DFT results

r2SCAN predicts that MgAuIn (Pnma, #62) has a unit cell volume of 247.6 Å³ and a number of formula units Z of 4. r2SCAN gives KVO3·H2O (P2_12_12_1, #19) a unit cell volume (Z = 4) of 399.0 Å³. PBEsol gives Fe3Pd4 (R3) a unit cell volume (hexagonal axes) of 283.2 Å³, a number of formula units Z of 3 and a volume per atom of 13.49 Å³. r2SCAN+rVV10 gives ordered Ba0.5Ca0.5Te (P6_3/mmc, #194) a unit cell volume (8 atoms) of 296.6 Å³.